{"formula": "SrAg2GeSe4", "sg": "I222", "xc": "HSE06 + SOC", "600 K conductivity-to-relaxation-time ratio (undoped) [×10¹⁸ per Ω m s]": 0.0024, "900 K conductivity-to-relaxation-time ratio (undoped) [×10¹⁸ per Ω m s]": 0.048}
{"formula": "BeZn2S3", "sg": "P3m1, #156", "xc": "r²SCAN", "formation energy [eV/atom]": -1.0}